A neutral Sc vacancy in hexagonal Sc₂GeTe (space group P6₃/mmc) (Sc-rich) was studied in r2SCAN meta-GGA, where its formation energy before geometry optimization equals 4.46 eV. Within HSE06 hybrid DFT, a P dopant on a Si site adjacent to H in an interstitial position in alpha-quartz SiO₂ (space group P3₂21) (remark: the host may rearrange around P_Si–H_i(-2)) is found to have a transition level (0/2−) above Ev of 7.09 eV.